Y5Rh4Sn (space group P4/mmm) by r²SCAN → density of states at the Fermi energy including spin-orbit interaction 0.37 per eV per atom
RbPaO2S (space group P4mm, no. 99) by r2SCAN shifted to the HSE06 gap → RI (long-wavelength limit) 2.15, optical permittivity ε_opt 4.61, refractive index at 589 nm 2.24, birefringence Δn at long wavelengths 0.260, refractive-index anisotropy at 589 nm 0.344, Abbe number 15
Y5NiIr4 (space group P4/mmm, no. 123) by r²SCAN → bulk modulus 126 GPa
MnFe5Ge3 (space group P-31m, no. 162) by r2SCAN + spin-orbit coupling → spin magnetization 1.17 T
CaZnSi (space group Imma, no. 74) by HSE06 → minimum optical phonon frequency ω_min at the Γ point (imaginary modes negative) -124.3 cm^-1
In0.125Al0.875As0.625P0.375/GaAs interface on a (001) GaAs substrate by HSE06 + spin-orbit coupling → conduction band lineup (GaAs measured from In0.125Al0.875As0.625P0.375) -0.040 eV, valence band lineup (In0.125Al0.875As0.625P0.375 measured from GaAs) -0.638 eV, calculated band gap of In0.125Al0.875As0.625P0.375 1.982 eV, calculated band gap of GaAs 1.304 eV
inverse spinel zinc orthostannate (space group P4_122, no. 91), inner-shell 2p electrons of Zn atoms, reference: zinc, in space group 194 by r²SCAN → core-level binding energy referenced to the VBM 1019.63 eV, core-electron binding energy shift (ΔCEBE) -2.17 eV, core-level binding energy shift due to initial-state effects -4.37 eV, relaxation contribution to the binding energy shift 2.19 eV
Ba2La(CO3)3F (space group P2_1/m, no. 11) by GW (G0W0@r2SCAN) → quasiparticle residue at the top of the valence band 0.79, quasiparticle weight at the conduction band minimum 0.84
PtBr3 (space group R-3) by r2SCAN+rVV10 → Bader partial charge averaged over Pt sites 0.51 e, Bader partial charge averaged over Br sites -0.17 e
CoIr4 (space group I4/m) by r²SCAN → shear modulus of elasticity 199 GPa, elastic modulus (E) 498 GPa, Poisson's ratio σ 0.25, D_calc 20.1 g/cm3, modulus of hydrostatic compression 332 GPa, universal elastic anisotropy index 0.31
Mn2CrO6 (space group P42/mnm) by r2SCAN+U → calculated smallest valence-to-conduction band separation at the same k-point 0.91 eV
melt-quenched amorphous tantalum silicon oxide (Ta0.62Si0.38O2.31) by r2SCAN+rVV10 (remark: a learned potential made the glass; this method failed its lab check; its conductivities tend to be low) → thermal conductivity (Allen-Feldman, 300 K) 0.638 W/(m·K), thermal diffusivity at room temperature 0.322 mm²/s
Sr4IrO6 (space group R-3c, no. 167) by Meep, on r2SCAN with the gap of HSE06 → wire-grid extinction ratio (ER) at λ = 248 nm 4.4 dB, pass-axis transmittance of the wire grid at 248 nm 82 %
ScZr on amorphous HfO2 by r²SCAN (remark: a learned potential made the glass; this method failed a lab check: effective work function on HfO₂) → EWF 3.40 eV
Li2Ti2Ir2GaSi (space group P-4m2, no. 115) by r²SCAN → ρ × λ (worst axis) 15.6 ×10⁻¹⁶ Ω m², degree of transport spin polarisation -22 %
YPd2Pt (space group P4/mmm, no. 123) by r²SCAN → Bader partial charge averaged over Y sites 1.76 e, Bader partial charge averaged over Pd sites -0.45 e, Bader partial charge averaged over Pt sites -0.87 e